DFT results

the study of a defect in HSE06 (with r2SCAN+rVV10's lattice and size correction) gives a S vacancy defect (VS) in GeSeS (Pc, #7) a defect's acceptor level by HSE06, above the valence-band top of 2.04 eV and a distance of the anion vacancy's deepest level from a band edge, by HSE06 of 0.56 eV.